When RbTlCl3 in Fm-3m is calculated with r2SCAN, the unit-cell volume (Z = 8) is 1367 Å³.

When Hg2PdAu2F18 in P-3 is calculated with r²SCAN+rVV10, the unit-cell volume is 316.5 Å³ and the number of atoms in the cell is 23.